First-principles data

GdSiBO5 (P21/c, no. 14), ion: Cu, by: interstitial, directions: 1; a search for hops corrected in HSE06 (with a learned potential, which alone relaxed some or all structures); migration barrier for interstitial Cu along the easiest path, by HSE06 3.57 eV
Hf3Zr3GaBi2 (P-62m); r²SCAN; interband ε2 (3 eV) 14; interband ε2 (5 eV) 8.7
tetragonal Heusler Rh2FeSn; r²SCAN; shear modulus 84 GPa; Young's modulus 222 GPa
hexagonal Cr2AlC(0001) contact to cubic In2O3(100); r²SCAN+rVV10 with HSE06 band edges (remark: this method failed a lab check: a barrier's change between two metals on one substrate); electron barrier 0.05 eV; hole barrier 2.55 eV
tin niobate (SnNb2O6) (R3m, no. 160); r²SCAN (remark: signs depend on the cell's orientation); electrons' part of the Pockels coefficient (r51) -0.88 pm/V; electrons' part of the Pockels coefficient (r33) -3.14 pm/V; electrons' part of the Pockels coefficient (r22) 0.35 pm/V; electrons' part of the Pockels coefficient (r13) -0.86 pm/V
Zr15TaO32 (P1, no. 1); PBE0; density 6.11 g/cm³; energy above competing phases 14 meV/atom
FePd2F8 (C2/m, no. 12); r²SCAN+U; bulk modulus 54 GPa
LaPd2As2 (I4/mmm); r²SCAN; reflectance (450 nm) 47 %; reflectance (550 nm) 50 %; reflectance (633 nm) 48 %; reflectance (650 nm) 49 %
Mg2ScUN4 (P2/m); HSE06; calculated least direct gap 2.68 eV
palladium ditelluride (PdTe2) (Pa-3, no. 205); r²SCAN; logarithmic mean energy of the phonons that couple 10.5 meV; London penetration depth without defects in r2SCAN 81 nm; coherence length without defects in r2SCAN 63 nm; spread of the superconducting gap over the Fermi surface in r2SCAN 58 %; product of λ and the phonons' mean square energy in r2SCAN 116 meV²
VRu5 (Cmmm); HSE06; formation energy -0.02 eV/atom
Ta2NiSe6 (C2/m, no. 12); r²SCAN+rVV10; quadrupole coupling size (Ta) 698 MHz; highest NQR line (Ta) 137 MHz
HfNb2Sn (P4/mmm, no. 123); r²SCAN; resistivity times mean free path along worst axis 13.9 ×10⁻¹⁶ Ω m²
La3Ge2 (P4/mbm, no. 127); r²SCAN (remark: metallic, and in good metals electrons carry most of the heat); Debye temperature 240 K; minimum lattice thermal conductivity 0.50 W/(m K)
AuGa2/SiGe(110); r²SCAN; interface energy 0.79 J/m²
Bi2(SeO3)2(SeO4) (C2/c, no. 15); HSE06; calculated band gap 4.98 eV